Simulation summary

tetragonal AgCuPO4 (space group I-4) by r²SCAN+U -> avg. Bader vol. (Ag) 18.6 Å³, avg. Bader vol. (Cu) 10.7 Å³, avg. Bader vol. (P) 2.8 Å³, avg. Bader vol. (O) 14.3 Å³